La₆IrIn₂ in P6̄2m, no. 189, iridium-193 Mössbauer spectra by r2SCAN => isomer shift against Ir metal (Ir) 2.59 mm/s
VCoIr in P6₃/mmc, no. 194, iridium-193 Mössbauer spectra by r2SCAN => isomer shift against Ir metal (Ir) 1.21 mm/s